compound  space group  case  theory  remark  result  measured
Rb2CeNpS6  Fm-3m  -  r2SCAN+rVV10  -  electron DOS mass mde 5.4 m₀; electron effective density of states (Nc) at 300 K 3.2e+20 cm⁻³; E(next same-spin CB) − E(lowest CB) 0.00 eV; hole effective mass mh* 0.59 m₀; density of states effective mass of holes 3.0 m₀; Nv at 300 K 1.3e+20 cm⁻³  -
ordered ZnYCuAs1.5P0.5  #8  ε_biax = +2% in the (001) plane, all other strains zero  PET-OMAD-S (machine-learned potential)  -  lowest ω_opt(Γ) (< 0 if imaginary) 56.86 cm^-1  -
amorphous Al65Si35 oxynitride with 37% N  -  -  DFT (r2SCAN)  a learned potential made the glass  εs 8.704  -
BaNiZnGa2  #123  -  DFT (r2SCAN)  -  shear modulus of elasticity 37.9 GPa; Young's modulus 95.0 GPa; Poisson's ratio (μ) 0.25; ρ 6.37 g/cm³; hydrostatic bulk modulus 64.5 GPa; AU 1.2  -
infinite-layer SrCuO2  #123  uniaxial [110] strain of +1.2%  PBEsol+DMFT  -  long-time d-shell moment in the paramagnet (maximum over sites) 0.146 Bohr magnetons; largest instantaneous d-shell moment m_inst 0.743 Bohr magnetons; quasiparticle mass renormalisation 1.530  -
C9H18S2Te  #4  -  r2SCAN+rVV10  -  electric field gradient Vzz at Te -83.2 ×10²¹ V/m²; η of the EFG at Te 0.47  -
Cu2HfSeS2  #12  -  DFT (r2SCAN)  -  theoretical direct band gap with SOC 0.63 eV  -
Zr4SnC2As  #187  -  DFT (r2SCAN)  -  first-neighbor distance r(Zr–C) 2.33 Å; first-neighbor distance r(Zr–As) 2.75 Å; first-neighbor distance r(Zr–Sn) 3.11 Å  -
NaIn5Br6  #12  -  r2SCAN+rVV10  -  energy above the convex hull 50 meV per atom; cohesive energy per atom 2.81 eV per atom; ρ 4.75 g/cm³  -
LaPdPt2Si2  #164  -  DFT (r2SCAN)  -  unscreened Drude ħω_p 4.88 eV; minimum Drude plasma frequency over polarization directions 1.52 eV; energy of the lowest-lying plasmon 15.46 eV; plasmonic quality factor −ε1/ε2 at 633 nm 0.25; solar absorptance at zero transmittance 41 %; T_lum (film thickness 10 nm) 39 %  -
CrTi3S6  #148  -  DFT (r2SCAN)  -  average QTAIM atomic volume of Cr 10.2 Å³; average QTAIM atomic volume of Ti 9.1 Å³; average QTAIM atomic volume of S 23.3 Å³  -
TiZrNiSi3  #6  -  PBEsol+DMFT  -  long-time d-shell moment in the paramagnet (maximum over sites) 0.104 Bohr magnetons; largest instantaneous d-shell moment m_inst 1.634 Bohr magnetons; quasiparticle mass renormalisation 1.137  -
Ca2NiIr3Sb4  #115  -  DFT (r2SCAN)  -  plasma energy 3.79 eV; rms Fermi velocity ⟨v_F²⟩^(1/2) 4.63 ×10⁵ m/s; ρ0 × λ 17.3 ×10⁻¹⁶ Ω m²; ωp,min 1.99 eV; maximum plasma frequency 4.42 eV; ρλ along the most favorable axis 12.7 ×10⁻¹⁶ Ω m²  -
GeSi3O8  P3221  Cl on O's site, site 6c at 0.06 0.85 0.56  r2SCAN with HSE06 band edges  -  ZPL energy for hole capture by the 0 charge state 4.28 eV; relaxation energy for hole capture in charge state 0 2.39 eV; average phonon energy ⟨ħω⟩ for hole trapping at a defect of charge 0 48 meV; classical barrier height Eb for nonradiative h⁺ capture at q = 0 0.37 eV; emission peak energy for radiative hole capture in charge state 0 1.89 eV; emission bandwidth at 300 K for hole capture by a center of charge 0 0.93 eV  -
TiN(111) contact to Si(111) with arsenic substituted for silicon at the interface  -  1.95×10¹⁴ cm⁻²  hybrid DFT (HSE06)  the reference site may not be converged; a lone dopant may differ; an idealized interface; the same calculation in r2SCAN failed its lab check  segregation energy from bulk Si -1.10 eV  -
Ta6W5Ru  Immm  neutral H interstitial, 24-atom cell, from the pure elements  DFT (r2SCAN)  -  E_f 0.10 eV  -
R-3m AgScO2(0001) on P63/mmc BN(0001)  -  -  r2SCAN+rVV10 with HSE06 band edges  -  barrier height for holes going from the film to the substrate 2.39 eV; barrier height for electrons going from the substrate to the film 0.397 eV  -
CoRhSe4  #14  -  DFT (r2SCAN)  -  electric field gradient Vzz at Co -2.42 ×10²¹ V/m²; η of the EFG at Co 0.86; Co NQCC (absolute value) 24.6 MHz; highest Co NQR frequency 4.85 MHz; electric field gradient Vzz at Rh -4.19 ×10²¹ V/m²; η of the EFG at Rh 0.46  -
GdYO4  #8  -  PBEsol+SOC  -  net magnetic moment μ 1.16 μB/atom  -
manganese dicyanamide  #136  -  DFT (r2SCAN)  -  mean Mn spin moment together with the spin it induces in its surroundings 5 Bohr magnetons  -
Mg2Ag3Al2  #12  -  DFT (r2SCAN)  -  single-crystal elastic constant C46 10.8 GPa  -
TaFeGe  Pnma  -  DFT (r2SCAN)  -  smallest zone-centre mode Grüneisen parameter γi (ω > 50 cm⁻¹) 0.35; mode Grüneisen parameter of the highest-frequency zone-center phonon 1.63; pressure coefficient of the highest zone-center phonon frequency 2.84 cm⁻¹ per GPa; maximum zone-center phonon frequency without the nonanalytic correction 319 cm^-1; pressure coefficient of the highest-frequency Raman mode 2.76 cm⁻¹ per GPa; bulk modulus from hydrostatic compression 183 GPa  -
NaCa2CeO4  I4/mmm  -  hybrid DFT (HSE06)  -  theoretical minimum direct energy gap 2.53 eV  -
stannite Cu2CdSnSe4  I-42m  -  hybrid DFT (HSE06)  -  theoretical lowest direct band-gap energy E_dir 0.633 eV  band gap 0.96 eV (tetragonal)
MoAl5/ZnTe(001) interface  -  -  DFT (r2SCAN)  -  specific interfacial energy 1.15 J/m^2  -
BaNdGaO4  P212121  -  DFT (r2SCAN)  -  number of electrons in occupied 4p states per Ga atom 0.8; mean energy of the filled gallium 4p states measured from the valence band edge -2.71 eV; number of electrons in occupied 2p states per O atom 5.0; mean energy of the filled oxygen 2p states measured from the valence band edge -1.46 eV  -
BaCu5AuP2  #123  -  DFT (r2SCAN)  -  ρλ figure of merit along the worst transport axis 27.6 ×10⁻¹⁶ Ω m²  -
Sc3VO4Cl4  #42  -  HSE06+D3(BJ)  -  lowest ω_opt(Γ) (< 0 if imaginary) 80.77 cm^-1  -
CsPaCl6  #216  -  r2SCAN+rVV10  -  mean Bader charge on cesium atoms 0.89 e; mean Bader charge on protactinium atoms 2.66 e; mean Bader charge on chlorine atoms -0.59 e  -
ordered Y3SnTe0.5Se1.5  #12  -  r2SCAN+rVV10  -  single-crystal elastic constant C11 158 GPa; single-crystal elastic constant C12 25.4 GPa; single-crystal elastic constant C13 24.5 GPa; single-crystal elastic constant C22 116 GPa; single-crystal elastic constant C23 62.6 GPa; single-crystal elastic constant C33 120 GPa  -
K3Cr11S18  #12  -  DFT (r2SCAN)  -  single-crystal elastic constant C44 32.8 GPa; single-crystal elastic constant C55 33.0 GPa; single-crystal elastic constant C66 47.6 GPa; single-crystal elastic constant C15 -1.5 GPa; single-crystal elastic constant C25 -1.1 GPa; single-crystal elastic constant C35 -10.0 GPa  -
MgCd2Zn3S6  #156  arsenic substitutional on sulfur (site 3 of 6), 1 in every 24 substituted  PET-OMat-S (machine-learned potential)  -  substitutional energy 2.21 eV  -